With MACE-MPA-0 (machine-learned potential), we obtain for Pt2CuAl3 (space group No. 164) a conventional cell volume (Z = 1) of 84.73 Å³.

Calculations on PmCu3 (space group No. 194) with r²SCAN yield a conventional cell volume (Z = 2) of 139.9 Å³ and a volume per atom of 17.49 Å³.